Computed values

Crystal & Symmetry & Case & Theory & Remark & Result \\
\hline
AgAlTe2 & I-42d & Hg substituting for Al, 1 in 8 & PBEsol & - & ΔE_sub 1.25 eV \\
GaHfV & - & (100)-oriented film, ≈9-Å-thick layer with the outermost Ga substituted by Al, indices in the ordered crystal's lattice basis & r2SCAN & - & work function Φ 4.06 eV \\
CuFeKO8P2 & P21/c & - & r2SCAN+U & - & d_NN(P–O) 1.51 Å; d_NN(Cu–O) 1.91 Å; d_NN(Fe–O) 1.95 Å; d_NN(K–O) 2.76 Å \\
Ba2InSe5Y & Cmc21 & hole transport & r2SCAN + SOC & - & Seebeck coefficient S at T = 600 K and doping concentration 1e+18 cm⁻³ 608 uV/K; Seebeck coefficient S at T = 600 K and doping concentration 1e+19 cm⁻³ 411 uV/K; Seebeck coefficient S at T = 600 K and doping concentration 1e+20 cm⁻³ 226 uV/K; Seebeck coefficient S at T = 600 K and doping concentration 1e+21 cm⁻³ 81 uV/K \\
CuMgO12P4 & C2/c & - & r2SCAN & - & Cu-projected mean phonon frequency 202 cm^-1; Mg-projected mean phonon frequency 314 cm^-1; P-projected mean phonon frequency 643 cm^-1; O-projected mean phonon frequency 534 cm^-1 \\
Al2GaIn3P6 & C222 & - & r2SCAN & - & D_calc 3.952 g/cm³; mean nearest-neighbour (NN) spacing 2.424 Å; cell parameter a 5.669 Å; b-axis lattice constant 17.01 Å; cell length c 5.700 Å; average P-site bond length (4 nearest neighbors) 2.461 Å \\
MgCu4Sb & F-43m & - & r2SCAN & - & volume-normalized absorption cross section of a small nanosphere in water (400–700 nm) 13 μm²/μm³; volume-normalized absorption cross section of a small nanosphere in water (700–1350 nm) 2.7 μm²/μm³ \\
La2NSeF & C2/m & holes & r2SCAN + SOC & - & Seebeck coefficient S at T = 600 K and doping concentration 1e+18 cm⁻³ 741 uV/K; Seebeck coefficient S at T = 600 K and doping concentration 1e+19 cm⁻³ 543 uV/K; Seebeck coefficient S at T = 600 K and doping concentration 1e+20 cm⁻³ 344 uV/K; Seebeck coefficient S at T = 600 K and doping concentration 1e+21 cm⁻³ 146 uV/K \\
La7Sc & Fm-3m & - & r2SCAN & - & mean atoms-in-molecules (AIM) charge on La 0.03 e; mean atoms-in-molecules (AIM) charge on Sc -0.20 e \\
Nb4MoS10 & R3m & - & r2SCAN+rVV10 & - & magnetization M 0.22 μB per atom \\
Cl6Cu2Fe & P-1 & - & HSE06 & - & magnitude of the largest Fe magnetic moment within atomic spheres 3.93 μB; magnitude of the largest Cu magnetic moment within atomic spheres 0.47 μB; magnitude of the largest Cl magnetic moment within atomic spheres 0.15 μB \\
LiMgZnBeScSe5 & Pc & - & r2SCAN & - & E_f -1.34 eV atom⁻¹ \\
α-PbO2-type germania & - & germanium-site silicon (SiGe) & r2SCAN with HSE06 band edges & - & N_unpaired (q = +1) 1; N_unpaired (q = 0) 0.00 \\
As2Ca & Pnma & - & r2SCAN & - & E_f -0.86 eV atom⁻¹ \\
Ag2GaInSe2Te2 & C2 & selenium-site vacancy (VSe), in the growth regime where the defect forms most readily & r2SCAN+rVV10 with HSE06 band edges & - & formation energy for E_F in the middle of the band gap 1.70 eV \\
Ba2NiO4 & I4/mmm & for T = 300 K & r2SCAN+U & metallic, and in good metals electrons carry most of the heat; the lattice part leaves out scattering by electrons, so may be too high & phonon thermal conductivity along the a axis 5.2 W/m-K; lattice thermal conductivity along the b axis 5.2 W/m-K; κ_ph ∥ c 3.3 W/m-K \\
anatase titanium(IV) oxide & I4$_1$/amd, #141 & substitutional potassium impurity at the titanium site & DD-RSH-CAM & - & E(3+/2+) - E_VBM 1.33 eV; E_CBM - E(3+/2+) 3.31 eV; E(-/3-) - E_VBM 2.73 eV; E_CBM - E(-/3-) 1.92 eV \\
RhCu4Zn5 & P4/mmm & - & HSE06 & - & calculated energy band gap 0.00 eV \\
langasite-type BTGS & - & (11-21) surface & r2SCAN & - & γ_surf 1.12 J m-2 \\
Li2RuO3 & P21/m & double counting: following, bands: r2scan, kelvin: 600 & r2SCAN+DMFT at 600 K & - & smaller of the magnetic-ion shares of the valence and conduction band edge states in DMFT, taken as 0 when no gap exists or a wide band sets it 0.00 % \\
Na3Sc3ZrTe8 & R-3m & - & r2SCAN+rVV10 & - & magnitude of the Sc quadrupole coupling constant 3.70 MHz; maximum scandium nuclear quadrupole resonance (NQR) frequency 0.777 MHz; zirconium electric field gradient (V_zz) -1.31 ×10²¹ V/m²; (V_xx − V_yy)/V_zz at the Zr site 0.00; magnitude of the Zr quadrupole coupling constant 5.57 MHz; maximum zirconium nuclear quadrupole resonance (NQR) frequency 1.67 MHz \\
C4Sc2Zr3 & C2/m & - & r2SCAN & - & stiffness matrix element C46 -3.4 GPa \\
CuF3 (copper(III) fluoride) & P6322 & for T = 600 K & r2SCAN & - & κ_L along a in a single 100 nm grain 4.4 W/m-K; lattice contribution to the thermal conductivity along b within one grain of size 100 nm 4.4 W/m-K; c-axis lattice thermal conductivity of a single 100 nm grain 7.8 W/m-K \\
CaHNa2Sb & P4/mmm & - & r2SCAN + SOC & - & valence-band spin-splitting energy 0.00 meV; VB spin-splitting coefficient α 0.00 eV Å; conduction-band spin splitting 0.00 meV; conduction band spin splitting parameter α_c 0.00 eV Å \\